First-principles data

## P42/mnm MgF2(101) on R-3m LiRhO2(0001)
r²SCAN+rVV10 results
work of separation per unit area: 0.418 J/m2
shortest film–substrate distance: 1.84 Å
interface dipole potential step ΔV: 0.539 eV

## As₄Se₃ (space group R3̄m)
r²SCAN+SOC results
remark: The undoped crystal's own electrons and holes change the coefficient by 10 μV/K or more up to 10¹⁹ per cm³ at 300 K, up to 10²⁰ at 600 K and up to 10²⁰ at 900 K, and the second set's often at heavier doping and lower temperature too. Those values, of which some even have their sign reversed, hang on the gap, and on giving electrons and holes the same relaxation time. r2SCAN usually makes a gap too narrow. HSE06 gives these bands a gap of 0.14 eV
intrinsic σ/τ along the a axis at room temperature: 1.4 ×10¹⁸ per Ω m s
intrinsic σ/τ along the a axis at 600 K: 7.5 ×10¹⁸ per Ω m s
intrinsic σ/τ along the a axis at 900 K: 16 ×10¹⁸ per Ω m s
undoped electrical conductivity over relaxation time along the c axis at room temperature: 1.5 ×10¹⁸ per Ω m s
undoped electrical conductivity over relaxation time along the c axis at 600 K: 5.9 ×10¹⁸ per Ω m s
undoped electrical conductivity over relaxation time along the c axis at 900 K: 11 ×10¹⁸ per Ω m s

## spinel Cr₂MnO₄, 300 K
r²SCAN+U results
κ_L: 36 W m-1 K-1
phonon thermal conductivity of the isotopically pure crystal: 36 W m-1 K-1
lattice thermal conductivity κ_L for 100 nm grains: 16 W m-1 K-1
lattice heat diffusivity: 13 mm²/s
volumetric heat capacity at constant volume: 2.82 MJ/(m³ K)
mode-heat-capacity-weighted average anharmonic linewidth as a percentage of frequency: 0.51

## Sn₃Pd₅Ba₂ (space group Ibam)
r²SCAN results
E_form: -0.68 eV per atom

## GaRaAtO₆ (space group P312)
r²SCAN results
energy above the convex hull: 63 meV/atom
ρ_calc: 6.80 g/cm^3
ΔE_f with SOC: -1.335 eV per atom

## Pr2MgPd2 (space group P4/mbm)
r²SCAN results
ρ_calc: 7.06 g/cm^3
ΔE vs. competing phases: 5 meV/atom
DOS(E_F): 0.64 per eV per atom

## InBeSiN₃ (space group Cc)
HSE06 results
calculated bandgap: 3.76 eV

## θ-Al₂O₃, beryllium substitutional on aluminum (BeAl), Wyckoff site 4i, x = 0.09, y = 0, z = 0.3
HSE06 results
remark: further charges may be stable
300 K emission peak width (FWHM) for capture of a CBM electron by the 0 charge state: 0.87 eV